r2SCAN meta-GGA predicts that YAuSi (Pmmm, no. 47) has a zz component of the Si electric-field-gradient tensor in its principal axis system of -1.02 ×10²¹ V/m².
r2SCAN meta-GGA gives NaAg2Be2F7 (R32, no. 155) a zz component of the Na electric-field-gradient tensor in its principal axis system of -0.84 ×10²¹ V/m², a ηQ(Na) of 0.00, a magnitude of the Na quadrupole coupling constant of 2.12 MHz, a highest ν_NQR(Na) of 1.06 MHz, a zz component of the Ag electric-field-gradient tensor in its principal axis system of -5.62 ×10²¹ V/m² and a ηQ(Ag) of 0.00.
r2SCAN+rVV10 gives Fr2RbBiCl6 (P21/c, no. 14) a zz component of the Bi electric-field-gradient tensor in its principal axis system of 1.39 ×10²¹ V/m², a ηQ(Bi) of 1, a magnitude of the Bi quadrupole coupling constant of 14.2 MHz and a highest ν_NQR(Bi) of 2.16 MHz.
r2SCAN meta-GGA gives ScZrGa (I4mm, no. 107) a zz component of the Sc electric-field-gradient tensor in its principal axis system of -0.85 ×10²¹ V/m², a ηQ(Sc) of 0.00, a magnitude of the Sc quadrupole coupling constant of 4.50 MHz, a highest ν_NQR(Sc) of 0.965 MHz, a zz component of the Zr electric-field-gradient tensor in its principal axis system of 2.11 ×10²¹ V/m² and a ηQ(Zr) of 0.00.
r2SCAN meta-GGA gives Zr3Ru4Sn (R-3m) a zz component of the Sn electric-field-gradient tensor in its principal axis system of 1.72 ×10²¹ V/m² and a ηQ(Sn) of 0.00.
r2SCAN meta-GGA predicts that La6CO2N3 (C2/m, no. 12) has a zz component of the C electric-field-gradient tensor in its principal axis system of -0.29 ×10²¹ V/m², a ηQ(C) of 0.33, a zz component of the O electric-field-gradient tensor in its principal axis system of 0.11 ×10²¹ V/m², a ηQ(O) of 0.57, a magnitude of the O quadrupole coupling constant of 0.070 MHz and a highest ν_NQR(O) of 0.020 MHz.
r2SCAN meta-GGA gives Mn2Ni3Ga (P-3m1, no. 164) a zz component of the Mn electric-field-gradient tensor in its principal axis system of -0.05 ×10²¹ V/m², a ηQ(Mn) of 0.00, a magnitude of the Mn quadrupole coupling constant of 0.383 MHz, a highest ν_NQR(Mn) of 0.115 MHz, a zz component of the Ga electric-field-gradient tensor in its principal axis system of 0.78 ×10²¹ V/m² and a ηQ(Ga) of 0.00.
r2SCAN meta-GGA gives TaFe2B2 (P21/m, no. 11) a zz component of the Ta electric-field-gradient tensor in its principal axis system of 12.4 ×10²¹ V/m², a ηQ(Ta) of 0.79, a magnitude of the Ta quadrupole coupling constant of 953 MHz and a highest ν_NQR(Ta) of 191 MHz.